Simulation summary

amorphous GeSbSe (atomic ratio Ge:Sb:Se = 32:32:36) was studied in r²SCAN with HSE06's shift (remark: a learned potential made the glass), where its refractive index at 1550 nm equals 4.546. Within r²SCAN with HSE06's shift, amorphous GeAsSe (atomic ratio Ge:As:Se = 31:19:50) (remark: a learned potential made the glass) is found to have a refractive index at 1550 nm of 3.092.